Crystal & Symmetry & Functional & Hole effective mass (harmonic mean over directions) [m₀] \\
\hline
Ba$_{2}$GaO$_{3}$Cl & P4/nmm, No. 129 & WC & 1.579 \\